DFT results

1. Li2Ba2Mg2Al2GeSiN8 in P1: PBEsol, at the ground state's structure estimated energy separation from the Ce³⁺ 5d state to the conduction band minimum 0.93 eV